DFT results

Formula & Space group & Method & Result \\
\hline
monoclinic FeCO3 & C2/c & r2SCAN+U & zz component of the Fe electric-field-gradient tensor in its principal axis system 18.7 ×10²¹ V/m²; iron electric field gradient (EFG) asymmetry parameter 0.26; zz component of the C electric-field-gradient tensor in its principal axis system 2.95 ×10²¹ V/m²; carbon electric field gradient (EFG) asymmetry parameter 0.06 \\
tetragonal LaAsOSe2 & P4/nmm & r2SCAN+rVV10 & in-plane (ab) hole effective mass 0.063 m_0; effective mass of holes in the c direction 14 m_0 \\